Simulation summary

orthorhombic V3Mn4Ge in No. 47 / DFT (r2SCAN) / mean Bader charge (V): 0.59 e / mean Bader charge (Mn): -0.23 e / mean Bader charge (Ge): -0.84 e
monoclinic RbCaZnCl5 in No. 15 / r2SCAN+rVV10 / mean Bader charge (Rb): 0.88 e / mean Bader charge (Ca): 1.60 e / mean Bader charge (Zn): 1.19 e / mean Bader charge (Cl): -0.73 e
Ni4PtCu4 in I4/mmm / DFT (r2SCAN) / mean Bader charge (Ni): 0.08 e / mean Bader charge (Pt): -0.67 e / mean Bader charge (Cu): 0.09 e
triclinic Li2Sb4S7 in No. 2 / r2SCAN+rVV10 / mean Bader charge (Li): 0.91 e / mean Bader charge (Sb): 1.25 e / mean Bader charge (S): -0.97 e
Sr2PdRhO6 in C2/m / DFT (r2SCAN) / mean Bader charge (Sr): 1.63 e / mean Bader charge (Pd): 1.41 e / mean Bader charge (Rh): 1.66 e / mean Bader charge (O): -1.06 e
orthorhombic Ba3Pb2(BO3)3Cl in No. 20 / DFT (r2SCAN) / mean Bader charge (Ba): 1.64 e / mean Bader charge (Pb): 1.37 e / mean Bader charge (B): 2.39 e / mean Bader charge (O): -1.56 e / mean Bader charge (Cl): -0.79 e
orthorhombic Y5SiBi2 in No. 62 / r2SCAN+rVV10 / mean Bader charge (Y): 1.30 e / mean Bader charge (Si): -2.56 e / mean Bader charge (Bi): -1.97 e
Ba6Gd2W3O18 in R-3m / DFT (r2SCAN) / mean Bader charge (Ba): 1.61 e / mean Bader charge (Gd): 2.11 e / mean Bader charge (W): 3.12 e / mean Bader charge (O): -1.29 e
W3MoFe8 in P3m1 / DFT (r2SCAN) / mean Bader charge (W): 0.21 e / mean Bader charge (Mo): 0.37 e / mean Bader charge (Fe): -0.12 e
rhombohedral La3Pd8Zn in No. 160 / DFT (r2SCAN) / mean Bader charge (La): 1.50 e / mean Bader charge (Pd): -0.57 e / mean Bader charge (Zn): 0.08 e
cubic MgTaOsAl in No. 216 / DFT (r2SCAN) / mean Bader charge (Mg): 1.58 e / mean Bader charge (Ta): 0.75 e / mean Bader charge (Os): -3.82 e / mean Bader charge (Al): 1.49 e
orthorhombic EuMn2O5 in No. 55 / r2SCAN+U / mean Bader charge (Eu): 2.12 e / mean Bader charge (Mn): 1.91 e / mean Bader charge (O): -1.19 e
monoclinic Rb2BeO2 in No. 12 / DFT (r2SCAN) / mean Bader charge (Rb): 0.82 e / mean Bader charge (Be): 1.72 e / mean Bader charge (O): -1.68 e
triclinic C11H12N4 in No. 2 / r2SCAN+rVV10 / mean Bader charge (C): 0.20 e / mean Bader charge (H): 0.09 e / mean Bader charge (N): -0.83 e
rhombohedral CsK2CoH6 in No. 148 / DFT (r2SCAN) / mean Bader charge (Cs): 0.77 e / mean Bader charge (K): 0.81 e / mean Bader charge (Co): 0.47 e / mean Bader charge (H): -0.48 e
tetragonal Ca2MnAu4Ga3 in No. 115 / DFT (r2SCAN) / mean Bader charge (Ca): 1.46 e / mean Bader charge (Mn): 0.76 e / mean Bader charge (Au): -1.15 e / mean Bader charge (Ga): 0.31 e